Calculated properties

* Ca₄Au (space group Pm-3m), on the lattice of Ca4Ni: GGA-PBEsol electron-phonon coupling constant λ 0.146, electrons' mean free path at 300 K 15.00 nm
* Sr₃Fe₃NbSi₂O₁₄ (space group P321): r2SCAN+U specific heat at 300 K 0.531 J/(g K)
* LiSrIBr₂ (space group P2₁/m): r2SCAN+rVV10 volume 35.6 Å³/atom
* Mg3MoN4 (space group Pmn21): r2SCAN shifted to the HSE06 gap refractive index at 589 nm (along a) 2.37, refractive index at 589 nm (along b) 2.36, refractive index at 589 nm (along c) 2.39
* TlHg₂TcCl₈ (space group P-1): r2SCAN+rVV10 shifted to the HSE06 gap calculated onset above band gap 0.02 eV, onset of direct absorption at 10 per μm 1.98 eV, efficiency of an ideal solar cell 0.5 μm thick by direct absorption 20.2 %
* Ta3AsTe3 (space group P63/m): HSE06 calculated band gap 0.00 eV
* davemaoite (CaSiO₃) (space group Pm-3m), Co-on-Ca substitution (Co_Ca), 25% Co: r²SCAN net spin moment of the cell 3 μB
* Mo₂Ni₉Zn (space group P4/mmm), neutral Zn vacancy (V_Zn), Zn-rich: r²SCAN unrelaxed formation energy 2.09 eV
* LaMgAg₂Al (space group I-4m2): r²SCAN quadrupole coupling size (Mg) 2.06 MHz, highest NQR line (Mg) 0.619 MHz, field gradient Vzz (Ag) 5.19 ×10²¹ V/m², field gradient's asymmetry (Ag) 0.12, field gradient Vzz (Al) -1.07 ×10²¹ V/m², field gradient's asymmetry (Al) 0.00
* CdZn₂Te₃ (space group Cc): HSE06 calculated least direct gap 2.01 eV
* a-(HfO₂)₀.₆₆₇(Al₂O₃)₀.₂₄₇(Ta₂O₅)₀.₀₈₇: r2SCAN+rVV10 (remark: a learned potential made the glass) harmonic heat capacity (100 K) 0.129 J/(g K), harmonic heat capacity (150 K) 0.198 J/(g K), harmonic heat capacity (200 K) 0.257 J/(g K), harmonic heat capacity (250 K) 0.302 J/(g K), harmonic heat capacity (300 K) 0.337 J/(g K), harmonic heat capacity (400 K) 0.382 J/(g K)
* Rb2CePu2S6 (space group C2/m): HSE06 calculated least direct gap 1.14 eV
* Y₃MoO₆ (space group R-3), at 600 K: r2SCAN+U frequency below which heat is carried (50%) 67 cm-1, frequency below which heat is carried (90%) 167 cm-1
* ScVSb (space group I4/mmm): HSE06 elastic constant C33 191.8 GPa, elastic constant C44 59.80 GPa, Poisson's ratio (Hill average) 0.281, longitudinal speed of sound in a polycrystal 5.532 km/s, transverse speed of sound in a polycrystal 3.051 km/s, elastic Debye temperature 378.3 K
* K₄Y₃UTe₈ (space group R-3m): r2SCAN+rVV10 effective density of valence states at 300 K 2.5e+20 per cm³, distance to the next valence band of its spin 0.00 eV, distance to the valence top of the other spin 1.26 eV
* CaNi(SeO₄)₂ (space group R-3): r2SCAN+U electron density of states mass 0.32 m_e, effective density of conduction states at 300 K 4.6e+18 per cm³, distance to the next conduction band of its spin 0.72 eV, distance to the conduction bottom of the other spin 0.07 eV, hole mass 4.1 m_e, hole density of states mass 6.0 m_e
* C₈H₂₂Al₂F₂N₂O₈P₂ (space group P-1): r2SCAN+rVV10 energy above hull 66 meV/atom, cohesive energy 4.57 eV/atom, density 1.69 g/cm³
* ordered Hg₀.₅Cd₀.₅Po (space group Pnma): HSE06+D3 volume 34.1 Å³/atom
* RbRh2BiSb (space group I4mm): r2SCAN+rVV10 volume 26.4 Å³/atom
* AsP₃ (space group Cm), holes: HSE06 with spin–orbit coupling Seebeck coefficient at 900 K (doping 1e+18 per cm³) -110 μV/K, Seebeck coefficient at 900 K (doping 1e+19 per cm³) 221 μV/K, Seebeck coefficient at 900 K (doping 1e+20 per cm³) 232 μV/K, Seebeck coefficient at 900 K (doping 1e+21 per cm³) 70 μV/K
* P-43m Cu3TaS4(100) on Pm-3m K3OI(100): r2SCAN+rVV10 shortest distance across 1.80 Å
* Pb₅SnBr₁₂ (space group C2/m): HSE06 calculated band gap 2.88 eV
* Pr₂Zr₂O₇ pyrochlore: r²SCAN rms displacement along one axis at 0 K (Pr) 0.036 Å, rms displacement along one axis at 0 K (Zr) 0.033 Å, rms displacement along one axis at 0 K (O) 0.057 Å
* ScRhGa (space group P-6m2): HSE06 volume 16.7 Å³/atom